With PBE+D3(BJ), we obtain for 1T-SnSe2 (P-3m1) a volume of the unit cell of 76.70 Å³, a number of formula units Z of 1 and a volume per atom of 25.57 Å³.
With r²SCAN, we obtain for BaY6Si3B6O24F2 (P3m1, trigonal) a unit cell volume of 459.9 Å³ and a number of formula units Z of 1.
With PBE+D3, we obtain for Se (selenium) (P3_121, trigonal) a volume of the conventional unit cell of 76.22 Å³ and a number of atoms in the cell of 3.
Calculations on HfRhPt (P63/mmc) with GGA-PBEsol yield a conventional cell volume of 96.14 Å³, a number of atoms in the cell of 6 and a volume per atom of 16.02 Å³.